DFT results

Ta4RuCo7 [P2/m, #10], +1.2% equibiaxial strain in (001); DFT (PBEsol); distance from Co to its farthest first-shell neighbor: 2.887 Å; ε_⊥ (normal to the (001) plane): -1.109 %